Simulation summary

[DFT (r2SCAN)] TlGaO₂ [Ima2, no. 46]: density-of-states mass of the electrons = 1.38 mₑ, electron mass in the lightest direction = 0.50 mₑ, electron mass in the heaviest direction = 0.56 mₑ, electrons' distance to the next band at their edge = 1.97 eV, density-of-states mass of the holes = 3.06 mₑ, hole mass in the lightest direction = 1.00 mₑ
[r2SCAN+D4] copper tetraiodomercurate [I-4, no. 82]: density-of-states mass of the electrons = 0.27 mₑ, electrons' least distance to the next band, among the states near their edge = 2.44 eV, electron mass in the lightest direction = 0.25 mₑ, electron mass in the heaviest direction = 0.38 mₑ, electrons' distance to the next band at their edge = 2.51 eV, density-of-states mass of the holes = 2.33 mₑ
[r2SCAN+rVV10] CuSi₂P₃ [Cc, no. 9]: density-of-states mass of the electrons = 0.77 mₑ, electron mass in the lightest direction = 0.18 mₑ, electron mass in the heaviest direction = 4.25 mₑ, electrons' distance to the next band at their edge = 0.71 eV, density-of-states mass of the holes = 1.31 mₑ, hole mass in the lightest direction = 0.25 mₑ
[DFT (r2SCAN)] HfZr₂I₂Br₄ [Cm, no. 8]: density-of-states mass of the electrons = 1.32 mₑ, electron mass in the lightest direction = 0.57 mₑ, electron mass in the heaviest direction = 1.05 mₑ, electrons' distance to the next band at their edge = 0.15 eV, density-of-states mass of the holes = 1.67 mₑ, hole mass in the lightest direction = 0.43 mₑ
[DFT (r2SCAN)] LaCd₂SbO₆ [R3, no. 146]: density-of-states mass of the electrons = 0.30 mₑ, electron mass in the lightest direction = 0.30 mₑ, electron mass in the heaviest direction = 0.31 mₑ, electrons' distance to the next band at their edge = 2.75 eV, density-of-states mass of the holes = 7.74 mₑ, hole mass in the lightest direction = 2.43 mₑ
[r2SCAN+rVV10] AgInTeS [I2₁2₁2₁, no. 24]: density-of-states mass of the electrons = 0.10 mₑ, electron mass in the lightest direction = 0.10 mₑ, electron mass in the heaviest direction = 0.13 mₑ, electrons' distance to the next band at their edge = 1.98 eV, density-of-states mass of the holes = 1.69 mₑ, hole mass in the lightest direction = 0.90 mₑ
[DFT (r2SCAN)] α-antimony sesquioxide: density-of-states mass of the electrons = 1.55 mₑ, electron mass in the lightest direction = 0.69 mₑ, electron mass in the heaviest direction = 0.69 mₑ, electrons' distance to the next band at their edge = 0.00 eV, density-of-states mass of the holes = 19.44 mₑ, hole mass in the lightest direction = 4.38 mₑ
[DFT (r2SCAN)] LiZnSbO₄ [Imma, no. 74]: density-of-states mass of the electrons = 0.32 mₑ, electron mass in the lightest direction = 0.31 mₑ, electron mass in the heaviest direction = 0.33 mₑ, electrons' distance to the next band at their edge = 2.38 eV, density-of-states mass of the holes = 8.85 mₑ, hole mass in the lightest direction = 1.08 mₑ
[DFT (r2SCAN)] RbCd₃V₃O₁₁ [P2₁/c, no. 14]: density-of-states mass of the electrons = 11.37 mₑ, electron mass in the lightest direction = 9.52 mₑ, electron mass in the heaviest direction = 41.53 mₑ, electrons' distance to the next band at their edge = 0.00 eV, density-of-states mass of the holes = 4.48 mₑ, hole mass in the lightest direction = 2.50 mₑ
[r2SCAN+D4] BiIBrCl [Pnma]: density-of-states mass of the electrons = 2.30 mₑ, electrons' least distance to the next band, among the states near their edge = 0.00 eV, electron mass in the lightest direction = 0.25 mₑ, electron mass in the heaviest direction = 4.99 mₑ, electrons' distance to the next band at their edge = 0.01 eV, density-of-states mass of the holes = 4.37 mₑ
[r2SCAN+D4] rhombohedral bismuth(III) iodide: density-of-states mass of the electrons = 1.81 mₑ, electrons' least distance to the next band, among the states near their edge = 0.10 eV, electron mass in the lightest direction = 0.69 mₑ, electron mass in the heaviest direction = 3.22 mₑ, electrons' distance to the next band at their edge = 0.34 eV, density-of-states mass of the holes = 7.41 mₑ
[r2SCAN+rVV10] Cr₂GeSe₄ [C2/m, no. 12]: density-of-states mass of the electrons = 0.82 mₑ, electron mass in the lightest direction = 0.46 mₑ, electron mass in the heaviest direction = 0.66 mₑ, electrons' distance to the next band at their edge = 0.66 eV, density-of-states mass of the holes = 0.63 mₑ, hole mass in the lightest direction = 0.41 mₑ
[DFT (r2SCAN)] silver diphosphide [P2₁/c, no. 14]: density-of-states mass of the electrons = 0.70 mₑ, electron mass in the lightest direction = 0.44 mₑ, electron mass in the heaviest direction = 0.49 mₑ, electrons' distance to the next band at their edge = 0.45 eV, density-of-states mass of the holes = 0.50 mₑ, hole mass in the lightest direction = 0.24 mₑ
[r2SCAN+rVV10] K3Au3Bi2 [R-3m]: density-of-states mass of the electrons = 0.41 mₑ, electron mass in the lightest direction = 0.13 mₑ, electron mass in the heaviest direction = 6.23 mₑ, electrons' distance to the next band at their edge = 1.04 eV, density-of-states mass of the holes = 1.83 mₑ, hole mass in the lightest direction = 0.39 mₑ
[r2SCAN+rVV10] Hg2SiSe4 [I-4]: density-of-states mass of the electrons = 0.15 mₑ, electron mass in the lightest direction = 0.14 mₑ, electron mass in the heaviest direction = 0.18 mₑ, electrons' distance to the next band at their edge = 1.15 eV, density-of-states mass of the holes = 1.90 mₑ, hole mass in the lightest direction = 0.62 mₑ
[DFT (r2SCAN)] K2Al2Sb2O7 [P-3m1]: density-of-states mass of the electrons = 1.15 mₑ, electron mass in the lightest direction = 0.60 mₑ, electron mass in the heaviest direction = 1.15 mₑ, electrons' distance to the next band at their edge = 1.67 eV, density-of-states mass of the holes = 7.12 mₑ, hole mass in the lightest direction = 1.45 mₑ